First-principles data

Task: estimate the optB86b-vdW result for ordered CaSe₀.₂₅Te₀.₇₅ [Cmmm] (remark: doubtful: it includes the strain energy of another functional's geometry).
Answer: E_f -1.80 eV atom⁻¹